Computed values

Within r2SCAN meta-GGA, CrNdGe$_{3}$ (P6$_{3}$/mmc, hexagonal) is found to have a principal component of the electric field gradient at the chromium site of -1.56 ×10²¹ V/m², a Cr-site field-gradient asymmetry parameter of 0.00, an unsigned quadrupole coupling constant (QCC) of Cr of 5.65 MHz, a highest pure quadrupole resonance frequency of chromium of 2.82 MHz, a principal component of the electric field gradient at the germanium site of -1.91 ×10²¹ V/m² and a Ge-site field-gradient asymmetry parameter of 0.00.

Within r2SCAN meta-GGA, Al$_{6}$Fe$_{10}$B (P$\bar{3}$1m, trigonal) is found to have a principal component of the electric field gradient at the aluminum site of -1.69 ×10²¹ V/m², an Al-site field-gradient asymmetry parameter of 0.82, an unsigned quadrupole coupling constant (QCC) of Al of 6.01 MHz, a highest pure quadrupole resonance frequency of aluminum of 1.64 MHz, a principal component of the electric field gradient at the boron site of -0.21 ×10²¹ V/m² and a B-site field-gradient asymmetry parameter of 0.00.

Within r2SCAN+U, NiAg$_{2}$Cl$_{4}$ (Cmmm, orthorhombic) is found to have a principal component of the electric field gradient at the silver site of -3.33 ×10²¹ V/m², an Ag-site field-gradient asymmetry parameter of 0.08, a principal component of the electric field gradient at the nickel site of -0.56 ×10²¹ V/m², a Ni-site field-gradient asymmetry parameter of 0.48, an unsigned quadrupole coupling constant (QCC) of Ni of 2.21 MHz and a highest pure quadrupole resonance frequency of nickel of 1.15 MHz.

Within r2SCAN+rVV10, Mg(NO3)2 (P-3m1) is found to have a principal component of the electric field gradient at the magnesium site of 0.78 ×10²¹ V/m², a Mg-site field-gradient asymmetry parameter of 0.00, an unsigned quadrupole coupling constant (QCC) of Mg of 3.74 MHz, a highest pure quadrupole resonance frequency of magnesium of 1.12 MHz, a principal component of the electric field gradient at the nitrogen site of -0.55 ×10²¹ V/m² and a N-site field-gradient asymmetry parameter of 0.00.

Within r2SCAN meta-GGA, Ga$_{4}$Au$_{3}$Ba$_{2}$Ge (P$\bar{4}$m2, tetragonal) is found to have a principal component of the electric field gradient at the barium site of -3.33 ×10²¹ V/m², a Ba-site field-gradient asymmetry parameter of 0.95, an unsigned quadrupole coupling constant (QCC) of Ba of 19.0 MHz, a highest pure quadrupole resonance frequency of barium of 10.8 MHz, a principal component of the electric field gradient at the germanium site of -12.6 ×10²¹ V/m² and a Ge-site field-gradient asymmetry parameter of 0.00.

PdYAsO (P4/nmm, tetragonal) was studied in r2SCAN meta-GGA, where its principal component of the electric field gradient at the oxygen site equals 0.32 ×10²¹ V/m², its O-site field-gradient asymmetry parameter equals 0.00, its unsigned quadrupole coupling constant (QCC) of O equals 0.198 MHz and its highest pure quadrupole resonance frequency of oxygen equals 0.059 MHz.

PdLaGe$_{2}$ (Cmcm, orthorhombic) was studied in r2SCAN meta-GGA, where its principal component of the electric field gradient at the lanthanum site equals 3.26 ×10²¹ V/m², its La-site field-gradient asymmetry parameter equals 0.02, its unsigned quadrupole coupling constant (QCC) of La equals 16.2 MHz and its highest pure quadrupole resonance frequency of lanthanum equals 3.48 MHz.

Nb$_{2}$ScC$_{2}$ (C2/c, monoclinic) was studied in r2SCAN meta-GGA, where its principal component of the electric field gradient at the scandium site equals -1.29 ×10²¹ V/m², its Sc-site field-gradient asymmetry parameter equals 0.74, its unsigned quadrupole coupling constant (QCC) of Sc equals 6.86 MHz, its highest pure quadrupole resonance frequency of scandium equals 1.39 MHz, its principal component of the electric field gradient at the carbon site equals -0.95 ×10²¹ V/m² and its C-site field-gradient asymmetry parameter equals 0.66.